Simulation summary

Compound & Symmetry & Method & Result \\
\hline
NiNb2O6 & Pbcn & B3LYP & conventional cell volume 412.9 Å³; number of formula units Z 4 \\
InSiO & R-3m & r²SCAN & volume of the conventional unit cell (hexagonal axes, Z = 6) 289.4 Å³; volume per atom 16.08 Å³ \\
BaAu6Sb2 & P4/mmm & r²SCAN & cell volume 210.3 Å³; number of formula units Z 1; volume per atom 23.37 Å³ \\
Cd-Pd-Zn compound CdPd5Zn2 & I4/mmm, #139 & r²SCAN & unit cell volume 241.8 Å³; number of formula units Z 2 \\
yttrium zinc gallium germanide (Y3ZnGa3Ge2) & P-62m, #189 & AM05 & cell volume (9 atoms) 174.9 Å³; volume per atom 19.43 Å³ \\
ruthenium aluminum silicide (Ru4AlSi3) & I4/mmm, #139 & r²SCAN & cell volume 199.4 Å³; number of formula units Z 2 \\
NiAs-type NiBi & P6_3/mmc, #194 & MACE-MPA-0 (machine-learned potential) & volume of the conventional unit cell (Z = 2) 79.76 Å³; volume per atom 19.94 Å³ \\
calcium aluminum arsenide (Ca4AlAs) & P4/mmm, #123 & PBEsol & conventional cell volume (Z = 1) 187.0 Å³ \\
Ca-Y-Al compound CaY3Al8 & R3m, #160 & PBEsol & cell volume V (hexagonal axes) 721.2 Å³; number of atoms in the cell 36 \\
O12 Pb4 Sn1 Ti2 Zr1 & Fmm2, #42 & r²SCAN & unit cell volume (Z = 4) 1079 Å³; volume per atom 13.48 Å³ \\
Zr-Pd-Au compound ZrPd2Au6 & C2/m, #12 & r²SCAN & cell volume (18 atoms) 310.3 Å³ \\
Ta & Fm-3m, #225 & PW91 & cell volume V (4 atoms) 75.41 Å³; volume per atom 18.85 Å³ \\
Mg2 S1 Te1 & P3m1, #156 & PBEsol & cell volume 110.0 Å³; number of formula units Z 1; volume per atom 27.50 Å³ \\
Ca2 H1 N1 & P-3m1, #164 & PET-OMat-S+D3(BJ) (machine-learned potential) & unit cell volume 62.81 Å³; number of formula units Z 1 \\
Sr-Au-Bi compound SrAuBi & I4_1md, #109 & HISS & unit cell volume (Z = 4) 371.4 Å³; volume per atom 30.95 Å³ \\
barium vanadium oxide (BaVO3) & P2_1/m, #11 & PBEsol & unit cell volume 166.8 Å³; number of atoms in the cell 10 \\